formula & space group & method & resistivity times mean free path along worst axis [×10⁻¹⁶ Ω m²] & spin polarisation of current [%] \\
\hline
Ag3 F8 Mn1 & R$\bar{3}$ & r²SCAN+U & 64.6 & 100 \\